{"formula": "In4PAsSb2", "sg": "P1", "xc": "PET-OMat-S (machine-learned potential)", "cell volume [Å³]": 513.7, "number of formula units Z": 2}
{"formula": "Rh3PdPt2O6", "sg": "C2/m", "xc": "MACE-MPA-0 (machine-learned potential)", "cell volume [Å³]": 298.8, "number of formula units Z": 2}
{"formula": "BaSiF", "sg": "R-3m", "xc": "GGA-PBEsol", "cell volume (hexagonal axes, Z = 6) [Å³]": 400.2, "volume per atom [Å³]": 22.23}
{"formula": "Ni2AgCuSn4", "sg": "P2/m", "xc": "SevenNet-l3i5 (machine-learned potential)", "cell volume [Å³]": 155.6, "number of atoms in the cell": 8}
{"formula": "Au6Al2Ge", "sg": "C2/m", "xc": "r²SCAN", "cell volume (Z = 2) [Å³]": 326.5}
{"formula": "WPtNi2", "sg": "I-4m2", "xc": "r²SCAN", "cell volume [Å³]": 102.8, "number of atoms in the cell": 8}
{"formula": "RuRhAl2", "sg": "P4/mmm", "xc": "BLYP", "cell volume (Z = 1) [Å³]": 56.77}
{"formula": "RhPt2Zn6", "sg": "C2/m", "xc": "r²SCAN", "cell volume [Å³]": 251.3, "number of formula units Z": 2, "volume per atom [Å³]": 13.96}
{"formula": "La2CoRuO8", "sg": "P-1", "xc": "r²SCAN+U", "cell volume (Z = 1) [Å³]": 153.7}
{"formula": "C2F4", "sg": "P21/c", "xc": "r²SCAN+rVV10", "cell volume [Å³]": 139.8, "number of atoms in the cell": 12}
{"formula": "Zr3RhCu2Al3", "sg": "P-62m", "xc": "HSE12s+SOC", "cell volume [Å³]": 151.6, "number of formula units Z": 1}
{"formula": "LaAl4ScO9", "sg": "Cm", "xc": "GGA-PBEsol", "cell volume [Å³]": 319.0, "number of atoms in the cell": 30}
{"formula": "CaAlAs", "sg": "I4/mmm", "xc": "r²SCAN", "cell volume [Å³]": 257.6, "number of atoms in the cell": 12}
{"formula": "ZnBeS2", "sg": "Cm", "xc": "r²SCAN", "cell volume [Å³]": 269.6, "number of formula units Z": 4, "volume per atom [Å³]": 16.85}
{"formula": "C10H10F6BrN2P", "sg": "C2/m", "xc": "r²SCAN+rVV10+SOC", "cell volume (60 atoms) [Å³]": 677.4}
{"formula": "Co4AlSe8", "sg": "F-43m", "xc": "r²SCAN", "cell volume (52 atoms) [Å³]": 1015}